Y2Hf2O7 (space group C2/m) by MACE-MPA-0 (machine-learned potential) → minimum optical phonon frequency ω_min at the Γ point (imaginary modes negative) 68.67 cm-1
Ir3PtSn8 (space group Pm-3m) by SevenNet-l3i5 (machine-learned potential) → minimum optical phonon frequency ω_min at the Γ point (imaginary modes negative) 46.99 cm-1
Sn2GeSi9 (space group P3m1), uniaxially strained by +1.2% along [0001] by SevenNet-l3i5 (machine-learned potential) → minimum optical phonon frequency ω_min at the Γ point (imaginary modes negative) 37.51 cm-1
LuSc3O6 (space group R-3) by PET-OMat-S (machine-learned potential) → minimum optical phonon frequency ω_min at the Γ point (imaginary modes negative) 114.9 cm-1, lattice thermal conductivity (κxx + κyy + κzz)/3 at room temperature 6.768 W m⁻¹ K⁻¹, phonon thermal conductivity perpendicular to the c-axis at room temperature 7.653 W m⁻¹ K⁻¹, c-axis lattice thermal conductivity at room temperature 4.998 W m⁻¹ K⁻¹, Tr(κL)/3 at room temperature with zero isotopic mass variance 6.770 W m⁻¹ K⁻¹
Mo10CuNiAl4 (space group I-42m) by SevenNet-0 (machine-learned potential) → minimum optical phonon frequency ω_min at the Γ point (imaginary modes negative) 73.50 cm-1
InGa5B2P8 (space group R3m) by PET-OMat-S (machine-learned potential) → minimum optical phonon frequency ω_min at the Γ point (imaginary modes negative) 38.63 cm-1
Co2GaGe (space group Fm-3m), +3% (001) biaxial strain by r²SCAN → minimum optical phonon frequency ω_min at the Γ point (imaginary modes negative) 157.9 cm-1
MgCu4Al (space group F-43m), with the lattice vectors of MgCu4In by PBEsol → minimum optical phonon frequency ω_min at the Γ point (imaginary modes negative) 74.92 cm-1
Cd2Al2S2Se3 (space group P-3m1) by PET-MAD-S 1.6+D3(BJ) (machine-learned potential) → minimum optical phonon frequency ω_min at the Γ point (imaginary modes negative) 37.25 cm-1
SrZnGaN (space group P4/nmm) by PET-MAD-S 1.6 (machine-learned potential) → minimum optical phonon frequency ω_min at the Γ point (imaginary modes negative) 77.19 cm-1
Ga4NAs2Sb (space group I-42m), under 1 GPa by r²SCAN → minimum optical phonon frequency ω_min at the Γ point (imaginary modes negative) 84.64 cm-1
H2InCl5 (space group P1) by r2SCAN+D3(BJ) → minimum optical phonon frequency ω_min at the Γ point (imaginary modes negative) 47.41 cm-1
HfTiSi (space group P4/nmm), uniaxially strained by +2.4% along [110] by HISS → minimum optical phonon frequency ω_min at the Γ point (imaginary modes negative) 106.6 cm-1
CuSnSb (space group P3m1) by SevenNet-l3i5 (machine-learned potential) (remark: doubtful: it relaxed to a cell whose proportions differ from the given one's by over 8%) → minimum optical phonon frequency ω_min at the Γ point (imaginary modes negative) 75.58 cm-1
Sn2SiS2Se4 (space group P3m1), under 2 GPa by r2SCAN+D3(BJ) → minimum optical phonon frequency ω_min at the Γ point (imaginary modes negative) 25.53 cm-1
Rh3Zn2Sb (space group P-3m1) by SevenNet-l3i5 (machine-learned potential) → minimum optical phonon frequency ω_min at the Γ point (imaginary modes negative) 74.52 cm-1
Li3TaSe2Te2 (space group Cmm2), uniaxially strained by +0.75% along [010] by PBEsol → minimum optical phonon frequency ω_min at the Γ point (imaginary modes negative) 34.33 cm-1, ⟨ε∞⟩ 4.010, isotropically averaged refractive index n(λ → ∞) 2.002
GeSc2STe3 (space group R3m), +1% biaxial strain parallel to (0001), zero out-of-plane strain by rVV10 → minimum optical phonon frequency ω_min at the Γ point (imaginary modes negative) 31.79 cm-1
Y2Si2S7 (space group C2/m) by BEEF-vdW → minimum optical phonon frequency ω_min at the Γ point (imaginary modes negative) -161.0 cm-1
LaInS2 (space group R-3m) by PBEsol → minimum optical phonon frequency ω_min at the Γ point (imaginary modes negative) 46.64 cm-1
Cr3MnGa2 (space group P4mm) by vdW-DF2 → minimum optical phonon frequency ω_min at the Γ point (imaginary modes negative) 119.0 cm-1
BiCuSeO (space group P4/nmm), under 12 GPa by r²SCAN → minimum optical phonon frequency ω_min at the Γ point (imaginary modes negative) 72.85 cm-1, lattice thermal conductivity (κxx + κyy + κzz)/3 at room temperature 3.756 W m⁻¹ K⁻¹, phonon thermal conductivity perpendicular to the c-axis at room temperature 4.450 W m⁻¹ K⁻¹, c-axis lattice thermal conductivity at room temperature 2.366 W m⁻¹ K⁻¹, Tr(κL)/3 at room temperature with zero isotopic mass variance 3.764 W m⁻¹ K⁻¹ [experiment: BiCuSeO (P4/nmm): thermal conductivity 0.6 W/(m K) (polycrystal, 298 K, lattice part, undoped); BiCuSeO (ZrCuSiAs type, P4/nmm): thermal conductivity 0.6 W/(m K) (298 K, undoped)]
B2 NiAl (space group Pm-3m), +1.5% shear strain between [110] and [001] by PBEsol → minimum optical phonon frequency ω_min at the Γ point (imaginary modes negative) 293.4 cm-1
hexagonal close-packed Ni by CHGNet 0.3.0 (machine-learned potential) → minimum optical phonon frequency ω_min at the Γ point (imaginary modes negative) 157.0 cm-1